Calculated properties

r2SCAN run on La2Ru2Ga (space group C2/c) finished: first-neighbor distance r(Ru–Ga) = 2.60 Å, first-neighbor distance r(La–Ru) = 2.63 Å
CHGNet 0.3.0 (machine-learned potential) run on Co2Ni9As (cobalt nickel arsenide) (space group P4/mmm), (001) biaxial strain, ε = -2.4% finished: strain energy per atom = 5.732 meV atom⁻¹, average in-plane stress (σxx + σyy)/2 (tensile > 0) = -3.685 GPa